compound  symmetry  system  functional  isotopically pure lattice thermal conductivity [W/(m K)]  lattice thermal conductivity in 100 nm grains [W/(m K)]  lattice thermal diffusivity [mm²/s]  isochoric heat capacity [MJ/(m³ K)]  heat capacity weighted anharmonic linewidth percent of frequency
La₃Cu₃Sb₄  I4̄3d, #220  at 300 K  r²SCAN  2.7  1.9  1.5  1.67  1.1